Calculated properties

triclinic NbFeF6 [P-1] by r2SCAN+U => K/G 0.91, longitudinal acoustic velocity 3.14 km s⁻¹, shear wave velocity 2.09 km s⁻¹, average speed of sound 2.29 km s⁻¹, Debye temp. 281 K, amorphous limit of the lattice thermal conductivity 0.69 W/(m K)